{"compound": "dibarium silicide", "space_group": "Fm-3m", "method": "r²SCAN", "energy above hull (E_hull) [meV atom⁻¹]": 32, "atomization energy per atom [eV per atom]": 3.33, "theoretical density [g cm⁻³]": 3.94}
{"compound": "GaZn2AgSe4", "space_group": "I-42m", "system": "(1 1 0) surface plane, outermost layer AgGaSe2, subsurface Se, from the bulk band edges", "method": "r²SCAN", "surface ionisation energy [eV]": 5.7}
{"compound": "Eu5Li2O8", "space_group": "C2/m", "method": "r²SCAN", "ΔHf [eV per atom]": -2.9}
{"compound": "MgB4(100)/Bi2Te3(0001) junction", "method": "r²SCAN+rVV10", "work per unit area to separate the interface into two free surfaces [J/m^2]": 0.403, "closest atomic contact across the interface [angstrom]": 2.74}
{"compound": "MoCrLi4O6", "space_group": "C2", "method": "r²SCAN+U", "electron effective mass m* [m_e]": 6.80}
{"compound": "Hf2GeP", "space_group": "P6_3/mmc", "method": "r²SCAN", "bulk modulus B0 [GPa]": 133}
{"compound": "VCr2K3Te6", "space_group": "C2/m", "method": "r²SCAN+rVV10", "density of states at the Fermi level [per eV per atom]": 0.22}
{"compound": "GaMnNd3S7", "space_group": "P6_3", "method": "r²SCAN", "Nd root mean square displacement (1D RMSD) at 298 K [angstrom]": 0.092, "Mn root mean square displacement (1D RMSD) at 298 K [angstrom]": 0.101, "Ga root mean square displacement (1D RMSD) at 298 K [angstrom]": 0.091, "S root mean square displacement (1D RMSD) at 298 K [angstrom]": 0.092}
{"compound": "Al2Pt3Co", "space_group": "P4mm", "system": "fixed CoNi3Al2 cell", "method": "optB88-vdW", "remark": "doubtful", "net spin moment [μB per atom]": 0.1}
{"compound": "BiRhTeO6", "space_group": "P-31c", "system": "holes", "method": "r²SCAN + SOC", "remark": "The undoped crystal's own electrons and holes change the coefficient by 10 μV/K or more up to 10¹⁸ per cm³ at 900 K, and the second set's often at heavier doping and lower temperature too. Those values hang on the gap, and on giving electrons and holes the same relaxation time. r2SCAN usually makes a gap too narrow. HSE06 gives these bands a gap of 2.36 eV", "largest ratio of power factor to scattering time at 300 K [×10¹⁰ W/(m K² s)]": 11, "largest ratio of power factor to scattering time at 600 K [×10¹⁰ W/(m K² s)]": 18, "largest ratio of power factor to scattering time at 900 K [×10¹⁰ W/(m K² s)]": 22}
{"compound": "scheelite-type SrMoO4", "space_group": "I41/a", "method": "BEEF-vdW", "ΔHf [eV per atom]": -2.6, "observed": "formation enthalpy -370.3 kcal/mol, or -2.676 eV/atom (298 K)"}
{"compound": "CsTlAgCl3", "space_group": "P21/m", "method": "r²SCAN+rVV10", "electric field gradient Vzz at Ag [×10²¹ V/m²]": 7.40, "Ag quadrupolar asymmetry parameter ηQ": 0.63}